Simulation summary

AlZnPtCo (F-43m) by r²SCAN -> nearest neighbours (Co–Al) 2.58 Å, nearest neighbours (Co–Zn) 2.58 Å, nearest neighbours (Pt–Zn) 2.58 Å
Mn3CrHf2 (R-3m), ε_[1-100] = +1.5%, uniaxial by r²SCAN (remark: doubtful) -> mean transverse strain -0.090 %